Computed values

Q: What does r2SCAN give for Zn₂EuCaGe₂ in P3̄m1, No. 164?
A: The net moment is 7.04 μB/formula unit.

Q: What does r2SCAN give for KBaBi in P63/mmc?
A: The M_tot per f.u. is 0.00 Bohr magnetons.

Q: What does HSE06 give for VO₃ in P6₃22, No. 182 (remark: another spin order may be lower)?
A: The total spin moment is 1.0 μB/formula unit.

Task: estimate the r2SCAN result for PbCo₂Fe in Fm3̄m, No. 225.
Answer: total spin moment 6.00 μB/formula unit

Q: What does r2SCAN give for La3Lu2Ga3O12 in Ia-3d?
A: The total spin moment is 0.00 μB per formula unit.

Task: estimate the PBE result for ZrHoS₂ in P6₃/mmc, No. 194 (remark: 4f moments left out).
Answer: net moment 0.00 μB/formula unit

Q: What does r2SCAN+rVV10 give for SnAl₃KP₄ in P3m1, No. 156?
A: The magnetic moment is 0.00 μB per formula unit.

Q: What does r2SCAN give for CuPF₇ in Imma, No. 74?
A: The magnetic moment per formula unit is 0.00 μB.

Q: What does r2SCAN give for LiNa₂N in Fm3̄m, No. 225?
A: The net moment per formula unit is 0.00 μB.

Task: estimate the vdW-DF-cx result for InAuCo in P3m1, No. 156 (remark: another spin order may be lower).
Answer: magnetic moment 0.86 μB per formula unit

Task: estimate the r2SCAN+rVV10 result for Ac3In in Pm-3m.
Answer: magnetic moment 0.00 μB/formula unit

Task: estimate the r2SCAN result for PtNiLa₃ in P2₁/m, No. 11 (remark: the magnetic order is undecided).
Answer: M_tot per f.u. 0.11 Bohr magnetons

Q: What does r2SCAN+rVV10 give for praseodymium oxyselenide in P3̄m1, No. 164 (remark: 4f moments left out)?
A: The magnetic moment per formula unit is 0.00 μB.

Q: What does rev-vdW-DF2 give for AlNiCl₆ in C2/m, No. 12 (remark: another spin order may be lower)?
A: The net moment is 1.00 μB/formula unit.

Task: estimate the PBE result for MoVSe₄ in P2₁/m, No. 11 (remark: another spin order may be lower).
Answer: magnetic moment per formula unit 0.68 μB

Task: estimate the r2SCAN result for Al₈Fe₄U in I4/mmm, No. 139 (remark: the magnetic order is undecided).
Answer: magnetic moment 2.1 μB/formula unit

Task: estimate the r2SCAN result for Sc₄N₃ in Cmmm, No. 65.
Answer: total magnetic moment per formula unit 0.00 μB

Q: What does r2SCAN give for BiNi₄Dy₄Sb₃ in P4̄3m, No. 215 (remark: another spin order may be lower)?
A: The magnetic moment per formula unit is 19.69 μB.

Task: estimate the r2SCAN result for MgSm₂Ge₂ in Cmmm, No. 65 (remark: 4f moments left out).
Answer: total spin moment 0.00 μB per formula unit

Task: estimate the r2SCAN result for Mo₂Ca₃O₇ in Cmc2₁, No. 36.
Answer: total spin moment 0.00 μB per formula unit

Task: estimate the rVV10 result for RuLi₂Cl₆ in R3̄, No. 148 (remark: another spin order may be lower).
Answer: total magnetic moment per formula unit 2.00 μB

Q: What does r2SCAN+rVV10 give for Sn₃SrS₄ in R3, No. 146?
A: The magnetic moment per formula unit is 0.00 μB.

Q: What does r2SCAN+U give for chromium(III) arsenite in Pnma, No. 62?
A: The M_tot is 0.00 μB per formula unit.

Q: What does r2SCAN+rVV10 give for Cs₄TeBrCl in I4mm, No. 107?
A: The total magnetic moment per formula unit is 0.00 μB.

Q: What does r2SCAN give for AuLaS₂ in R3̄m, No. 166?
A: The M_tot per f.u. is 0.00 Bohr magnetons.

Q: What does r2SCAN give for NiSi₂P₃ in Cc, No. 9?
A: The magnetic moment is 0.00 μB per formula unit.

Task: estimate the HSE06 result for α-magnesium hydride in P4₂/mnm, No. 136.
Answer: total spin moment 0.00 μB/formula unit

Q: What does r2SCAN give for AlNi₂Lu₂ in Immm, No. 71?
A: The total magnetic moment is 0.00 μB per formula unit.

Q: What does r2SCAN+rVV10 give for silicon diselenide in P4₂/nmc, No. 137?
A: The total magnetic moment is 0.00 μB per formula unit.

Q: What does r2SCAN+U give for CrBaNa₂O₄ in I4̄2m, No. 121?
A: The net magnetic moment is 0.00 μB/formula unit.

Q: What does r2SCAN give for CaAgSi in Imm2?
A: The net moment per formula unit is 0.00 μB.

Q: What does r2SCAN give for In₃Au₅Y₂ in R3̄m, No. 166?
A: The M_tot is 0.00 μB per formula unit.